Computed values

* Mo2O5F2 (space group Fmm2, orthorhombic): r²SCAN volume of the conventional unit cell 493.2 Å³, number of formula units Z 4, volume per atom 13.70 Å³
* La2Fe5B4 (space group C2/m, monoclinic): r²SCAN volume of the conventional unit cell (22 atoms) 293.0 Å³
* WSI4 (space group P-1, triclinic): PET-OMat-S+D3(BJ) (machine-learned potential) volume of the conventional unit cell 393.1 Å³, number of formula units Z 2
* zinc tantalate (space group Imm2, orthorhombic): r2SCAN+rVV10 volume of the conventional unit cell (18 atoms) 215.1 Å³, volume per atom 11.95 Å³
* Ir3Ru (space group Imm2, orthorhombic): r²SCAN volume of the conventional unit cell 112.4 Å³, number of formula units Z 2
* Cs4IrS4 (space group C2/m): MACE-MPA-0 (machine-learned potential) (remark: not the ground state) volume of the conventional unit cell (Z = 2) 671.1 Å³
* sphalerite (zinc monosulfide): MACE-MPA-0 (machine-learned potential) volume of the conventional unit cell 161.7 Å³, number of formula units Z 4
* Pd2Pt6GeSi7 (space group Pm, monoclinic): PET-OMat-S (machine-learned potential) volume of the conventional unit cell (16 atoms) 247.3 Å³, volume per atom 15.46 Å³
* Ba2Ir3PtSb4 (space group P-4m2): r²SCAN volume of the conventional unit cell (10 atoms) 234.6 Å³, volume per atom 23.46 Å³
* CrFeCo4Ge2 (space group R-3m): PET-OMat-S (machine-learned potential) volume of the conventional unit cell (hexagonal axes) 284.7 Å³, number of atoms in the cell 24
* L21 AlTaFe2: PBEsol volume of the conventional unit cell 199.7 Å³, number of formula units Z 4
* HgCdSe2 (space group P3m1): r²SCAN volume of the conventional unit cell 352.0 Å³, number of atoms in the cell 12, volume per atom 29.33 Å³
* dicesium sulfide (space group Fm-3m, cubic): PET-OMat-S+D3(BJ) (machine-learned potential) volume of the conventional unit cell (Z = 4) 532.9 Å³
* Ra2AcBiO6 (space group Fm-3m, cubic): r²SCAN volume of the conventional unit cell 736.8 Å³, number of formula units Z 4
* Er2Fe14Co3 (space group P6_3/mmc, hexagonal): r²SCAN volume of the conventional unit cell 510.0 Å³, number of formula units Z 2
* CaTi2O4-type magnesium chromite: rVV10 volume of the conventional unit cell 268.5 Å³, number of formula units Z 4
* Ge3Si2C (space group P3m1, trigonal): PBE volume of the conventional unit cell (6 atoms) 113.3 Å³
* Cu2HgSnSe2S2 (space group C2, monoclinic): r²SCAN volume of the conventional unit cell 367.2 Å³, number of atoms in the cell 16
* MgIr2Sn2 (space group P-3m1): OFR2 volume of the conventional unit cell (Z = 1) 93.00 Å³
* NiPdHg2 (space group P4/mmm): AM05 volume of the conventional unit cell (4 atoms) 63.47 Å³
* LaScPt2Zn (space group I-4m2, tetragonal): r²SCAN volume of the conventional unit cell 208.4 Å³, number of atoms in the cell 10
* Y2HfP3 (space group P-3m1): r²SCAN volume of the conventional unit cell 125.6 Å³, number of atoms in the cell 6
* Eu4YGa15 (space group R-3m, rhombohedral): PBE+U volume of the conventional unit cell (hexagonal axes) 1288 Å³, number of formula units Z 3
* Ca2Zn6Sn3 (space group P-62m, hexagonal): r²SCAN volume of the conventional unit cell 238.1 Å³, number of atoms in the cell 11